First-principles data

crystal, space group, theory, result
La4BiAsTe2, P2/m, r2SCAN+rVV10, elastic tensor component C46 22.3 GPa
C3H2AgN3O3, "P21/c, No. 14", r2SCAN+rVV10, elastic tensor component C44 26.1 GPa; elastic tensor component C55 19.4 GPa; elastic tensor component C66 6.7 GPa; elastic tensor component C15 7.5 GPa; elastic tensor component C25 16.4 GPa; elastic tensor component C35 22.2 GPa
La2FeCo, "R3m, No. 160", r2SCAN+rVV10, elastic tensor component C11 61.9 GPa; elastic tensor component C12 37.7 GPa; elastic tensor component C13 16.6 GPa; elastic tensor component C33 46.7 GPa; elastic tensor component C44 1.7 GPa; elastic tensor component C14 3.3 GPa
AgAu6Bi, "P4/mmm, No. 123", r2SCAN, elastic tensor component C11 135 GPa; elastic tensor component C12 110 GPa; elastic tensor component C13 119 GPa; elastic tensor component C33 127 GPa; elastic tensor component C44 12.8 GPa; elastic tensor component C66 15.5 GPa
Hf3CAs, Cmcm, r2SCAN, elastic tensor component C11 332 GPa; elastic tensor component C12 106 GPa; elastic tensor component C13 100 GPa; elastic tensor component C22 234 GPa; elastic tensor component C23 124 GPa; elastic tensor component C33 326 GPa
Ga2TeSe4, I4/m, r2SCAN+rVV10, elastic tensor component C11 57.8 GPa; elastic tensor component C12 -1.9 GPa; elastic tensor component C13 13.7 GPa; elastic tensor component C33 93.4 GPa; elastic tensor component C44 21.8 GPa; elastic tensor component C66 21.0 GPa
YMnW2O8, "P-1, No. 2", r2SCAN+U, elastic tensor component C45 2.1 GPa; elastic tensor component C46 -10.9 GPa; elastic tensor component C56 5.7 GPa
Ba8RhAu2, C2/m, r2SCAN+rVV10, elastic tensor component C46 -2.6 GPa
CuMg2V2O8, P21/c, r2SCAN, elastic tensor component C44 66.6 GPa; elastic tensor component C55 51.8 GPa; elastic tensor component C66 57.2 GPa; elastic tensor component C15 8.5 GPa; elastic tensor component C25 11.1 GPa; elastic tensor component C35 20.1 GPa
ErIrGe2, "Immm, No. 71", r2SCAN, elastic tensor component C11 214 GPa; elastic tensor component C12 64.0 GPa; elastic tensor component C13 115 GPa; elastic tensor component C22 285 GPa; elastic tensor component C23 92.8 GPa; elastic tensor component C33 205 GPa
InGaBi, "P21/m, No. 11", r2SCAN+rVV10, elastic tensor component C11 71.9 GPa; elastic tensor component C12 40.0 GPa; elastic tensor component C13 31.9 GPa; elastic tensor component C22 69.6 GPa; elastic tensor component C23 36.4 GPa; elastic tensor component C33 65.0 GPa
Y6CuSb2, "P-62m, No. 189", r2SCAN+rVV10, elastic tensor component C11 114 GPa; elastic tensor component C12 41.1 GPa; elastic tensor component C13 46.0 GPa; elastic tensor component C33 87.0 GPa; elastic tensor component C44 47.6 GPa